Computed values

compound, space group, theory, remark, formation energy [eV/atom]
CdScY, #107, SevenNet-l3i5 (machine-learned potential), -, -0.21
Ti₅As₃, #193, SOGGA, -, -0.98
CrLi₂F₄, #12, r²SCAN+U, -, -2.85
InZnEr, #194, r2SCAN, -, -0.52
PdSnF6, R-3, r2SCAN, -, -2.23
Y2HfS5, Cmcm, r²SCAN+rVV10, -, -2.09
InCu₃O₃, #13, r2SCAN, -, -0.92
Tl4PbBi3, I4/mcm, r2SCAN, -, 0.02
Mo₂NpK₃O₁₀, #2, r²SCAN+U, -, -2.43
Nb₂FeMnLaCa₂BaO₁₂, #9, r²SCANh, -, -2.99
C₆H₁₈O₆OsP₃S₆, #15, r²SCAN+rVV10, -, -0.51
IrSeF, P3m1, r2SCAN, doubtful: it includes the strain energy of another functional's geometry, -0.87
molybdenum diphosphide, #227, r2SCAN, -, 0.52
Mg2Zn2HfSnO8, C2/m, PBEsol, -, -2.31
Na₄Ge₂S₅, #2, r2SCAN, -, -1.04
MoMn2Ga, Fm-3m, MACE-MPA-0 (machine-learned potential), -, -0.15